DFT results

crystal  symmetry  system  theory  remark  result  experiment
PrDyYb₂S₆  #11  -  r2SCAN+rVV10  -  avg. Bader charge (Pr) 1.96 e; avg. Bader charge (Dy) 1.96 e; avg. Bader charge (Yb) 1.86 e; avg. Bader charge (S) -1.27 e  -
Zn₂HfF₈  #12  -  r2SCAN  -  second-order elastic constant C46 2.2 GPa  -
Pt₅Zn₄Al  #123  -  r2SCAN  -  avg. Bader charge (Pt) -0.97 e; avg. Bader charge (Zn) 0.65 e; avg. Bader charge (Al) 2.24 e  -
NbW₂C₂  #166  -  OFR2  -  V/N 12 Å^3/atom  -
Pb₇O₄(BO₃)Br₃  #15  with r2SCAN cell and atomic positions  HSE06  -  computed minimum direct energy gap 2.85 eV  -
Ca₃SiO₄Br₂  #2  -  r2SCAN  -  effective mass of holes in the b direction 1.2 m₀; hole effective mass mh* at 3° from the (100) normal 26 m₀; effective hole mass along a direction tilted 12° from the normal to the a–b plane 48 m₀  -
C24H28N2  P-1  -  r2SCAN+rVV10  -  second-order elastic constant C24 1.6 GPa; second-order elastic constant C25 1.0 GPa; second-order elastic constant C26 -1.4 GPa; second-order elastic constant C34 -1.7 GPa; second-order elastic constant C35 -2.6 GPa; second-order elastic constant C36 0.6 GPa  -
simple cubic Bi  Pm-3m  -  r2SCAN+rVV10  -  ΔE_hull 48 meV atom⁻¹; atomization energy per atom 2.50 eV per atom; crystal density 10.2 g/cm³; spin-orbit-corrected formation energy per atom 0.101 eV per atom  Bi (R-3m): cohesive energy 209.6 kJ/mol, or 2.172 eV per atom (sublimation enthalpy to atoms); Bi (rhombohedral, R-3m): density 9.8 g/cm³ (298 K)
Zr₂IrGa₈  #123  Mössbauer hyperfine parameters of 193Ir  r2SCAN  -  δ(Ir) relative to metallic Ir -0.11 mm/s  -
Ni₅Pd₅Pt₂  #12  -  r2SCAN  -  plasma frequency 5.08 eV; r.m.s. Fermi speed 3.57 ×10⁵ m/s; figure of merit ρ0λ 9.18 ×10⁻¹⁶ Ω m²; minimum plasma energy ħω_p 4.88 eV; maximum Drude plasma frequency 5.32 eV; ρλ product along the best axis 8.91 ×10⁻¹⁶ Ω m²  -
Ba₈AuSn₂  #12  -  r2SCAN  -  Ba 5p PDOS per atom integrated over occupied states 6.0; barycentre of the filled part of the Ba 5p band referenced to the Fermi energy -14.60 eV; Au 5d PDOS per atom integrated over occupied states 9.8; barycentre of the filled part of the Au 5d band referenced to the Fermi energy -4.37 eV; Sn 5s PDOS per atom integrated over occupied states 1.8; barycentre of the filled part of the Sn 5s band referenced to the Fermi energy -6.75 eV  -
strontium chlorate (Sr(ClO₃)₂)  #43  -  r2SCAN  -  ΔE_hull 115 meV atom⁻¹; atomization energy per atom 3.24 eV per atom; crystal density 3.11 g/cm³  density 3.152 g/cm³ (293 K)
ZnFe₂F₆  #14  -  r2SCAN+U  -  AFM ordering temperature (TN) 18 K; mean-field transition temperature TMF 32 K; Curie-Weiss temperature θCW -31 K; magnon bandwidth W 4.3 meV; spin-wave velocity along the fastest direction 1.8 km s⁻¹; lowest magnon propagation speed 0.40 km s⁻¹  -
RuB2-type osmium diboride  -  -  r2SCAN + SOC  The undoped crystal's own electrons and holes change the coefficient by 10 μV/K or more up to 10²¹ per cm³ at 300 K, up to 10²¹ at 600 K and up to 10²¹ at 900 K, and the second set's often at heavier doping and lower temperature too. Those values, of which some even have their sign reversed, hang on the overlap, and on giving electrons and holes the same relaxation time. r2SCAN can close a real gap. HSE06 gives these bands no gap  intrinsic carrier concentration at 300 K 4.6e+21 per cm³; intrinsic carrier concentration at 600 K 4.6e+21 per cm³; intrinsic carrier concentration at 900 K 4.7e+21 per cm³  -
Ta₂WCo₉  #160  biaxially strained by +1.5% in the (101̄0) plane  r2SCAN  -  V/N 12 Å^3/atom  -
Rb₂PdC₂  #164  (101̄0) surface plane, Rb-terminated, with PdC₂ beneath, from the bulk band edges  r2SCAN  -  surface EA 0.4 eV  -
LiI(100) [Fm3̄m] with a CdS(101̄0) [P6₃mc] overlayer  -  -  r2SCAN+rVV10 with HSE06 band edges  -  valence band step from the substrate to the film -0.24 eV; conduction band step from the substrate to the film -3.01 eV  -
Li₆CdPb  #166  -  r2SCAN  -  volume-normalized absorption cross section of a small nanosphere in water (400–700 nm) 33 μm²/μm³; volume-normalized absorption cross section of a small nanosphere in water (700–1350 nm) 4.7 μm²/μm³  -
FePdTe2  Pc  -  r2SCAN  -  formation energy per atom -0.1 eV per atom  -
BN on GeI2  -  -  HSE06 with r2SCAN's spin-orbit shift  -  computed bandgap of the bottom layer 2.66 eV; computed bandgap of the top layer 5.65 eV  -
Y₃ZnAl₂  #123  (1 0 0) surface plane, terminated by half a plane of ZnAl₂, with 3 Y beneath  r2SCAN  -  surface energy 1.4 J m-2  -
KNp2Cl8  P-1  -  HSE06  -  computed minimum direct energy gap 0.50 eV  -
CsKLi₂ZrSe₄  #3  -1% [100] uniaxial strain  GLLB-SC  -  computed band gap Eg 4.3 eV  -
SrCaNi  #11  -  r2SCAN+rVV10  -  exfoliation energy (E_exf) 52.9 meV/Å^2; layer exfoliation energy (ΔE_exf) 213 meV atom⁻¹; density of states D(EF) of the free-standing layer 0.53 per eV per atom; monolayer work function 2.74 eV; net moment μ_net of the free-standing layer 0.14 μB per formula unit  -